[r2SCAN] Zr3NbGa2C2 (No. 164): unit cell volume (Z = 2) = 260.6 Å³
[PBEsol] NaBiSn2O6 (R3): unit cell volume (hexagonal axes) = 389.6 Å³, number of atoms in the cell = 30
[PET-OMat-S (machine-learned potential)] ZrNbCN (No. 123): unit cell volume = 47.66 Å³, number of atoms in the cell = 4
[PBE] DyRuSi (No. 62): unit cell volume = 215.5 Å³, number of atoms in the cell = 12